compound & space group & functional & result \\
\hline
NbScH$_{4}$ & P4/mmm & r2SCAN meta-GGA & Sc 3d PDOS per atom integrated over occupied states 1.9; band center ε_3d − E$_{F}$ of occupied Sc states -3.31 eV; Nb 4d PDOS per atom integrated over occupied states 4.4; band center ε_4d − E$_{F}$ of occupied Nb states -3.17 eV; H 1s PDOS per atom integrated over occupied states 1.1; band center ε_1s − E$_{F}$ of occupied H states -6.37 eV \\
Ni5Pt7 & Cmmm & r2SCAN meta-GGA & mean atomic volume 13.6 Å³ per atom \\
FeLa$_{2}$Ge$_{2}$ & C2/m & r2SCAN meta-GGA & minimum iron–germanium bond distance d$_{min}$ 2.46 angstrom; minimum lanthanum–germanium bond distance d$_{min}$ 3.06 angstrom \\
ordered Cs$_{0.5}$Rb$_{0.5}$F$_{2}$ & P4/mmm & r2SCAN meta-GGA & E − E(Cmmm ordering) -0.571 meV per atom \\
GaCr$_{2}$C & P6$_{3}$/mmc & r2SCAN meta-GGA & spin magnetic moment of Cr 1.84 Bohr magnetons \\
Ni$_{6}$VMg & P4/mmm & r2SCAN meta-GGA & total magnetic moment per atom 0.07 μ_B/atom \\
Ga$_{2}$Ru$_{2}$BaC & P4/mmm & r2SCAN meta-GGA & L* (CIELAB colour) 73; colour parameter a* 3; b* (CIELAB color) 2; CIELAB chroma C* 4 \\
BeSiP$_{2}$ & I$\bar{4}$2d & r2SCANh & E$_{form}$ -0.47 eV/atom \\